DFT results

1. Eu₂O₂Cl in P3̄m1: hybrid DFT (HSE06) computed band gap in one spin channel 5.58 eV
2. Sr3CeFe2O9 in P-3m1: hybrid DFT (HSE06) computed band gap in one spin channel 2.88 eV
3. Sr₃NiFe₂O₉ in P3̄m1: hybrid DFT (HSE06) computed band gap in one spin channel 2.41 eV
4. Ag₅Bi₂O₆ in P3̄1m: hybrid DFT (HSE06) computed band gap in one spin channel 1.59 eV